Computed values

Task: estimate the r2SCAN result for Li3Ag5Si4P8 in P2.
Answer: Debye mean of the sound speeds 3.22 km/s, highest sound speed in any direction 6.21 km/s, lowest sound speed in any direction 2.14 km/s, acoustic impedance of a polycrystal 23.1 MRayl and least lattice thermal conductivity at 300 K by Cahill's model 0.82 W/(m K)